DFT results

crystal & symmetry & case & method & result \\
\hline
La₃Rh₂Ag₂Si₄ & Immm & - & r²SCAN & single-crystal elastic constant C44 64.1 GPa; single-crystal elastic constant C55 46.1 GPa; single-crystal elastic constant C66 68.7 GPa \\
Ta₃NbFe₄Co₄Ga₄ & P4̄3m & - & PBEsol+DMFT & largest lasting magnetic moment of any d shell in the paramagnetic regime 0.564 Bohr magnetons; maximum short-time (τ = 0) d-shell moment 1.747 Bohr magnetons; quasiparticle mass renormalisation 1.830 \\
LuSb2O4Cl & P4/mmm & - & r²SCAN & average electron effective mass 0.29 mₑ \\
Sn₃WO₆ & C2/c & - & r2SCAN+rVV10 & mean Sn Bader volume 24.0 Å^3; mean W Bader volume 9.1 Å^3; mean O Bader volume 13.6 Å^3 \\
KInGe & P4/nmm & - & r²SCAN & absorption cross section per unit volume of a small sphere in water from 400 to 700 nm 13 μm²/μm³; absorption cross section per unit volume of a small sphere in water from 700 to 1350 nm 3.2 μm²/μm³ \\
PdCrO2 & R-3m & - & r²SCAN & total magnetic moment per atom 0.00 Bohr magnetons per atom \\
SrRhCuZn & R3m & - & r²SCAN & mean Sr Bader volume 21.1 Å^3; mean Rh Bader volume 25.8 Å^3; mean Cu Bader volume 18.7 Å^3; mean Zn Bader volume 18.3 Å^3 \\
Pt₂SnSe₆ & C2/m & at 300 K & r2SCAN+rVV10 & third-order force as a percentage of the second-order force for classical thermal displacements 15; % of heat-carrying phonon scattering from 4ph processes 6; Wigner coherence term as a percentage of total κ_L 0.00 \\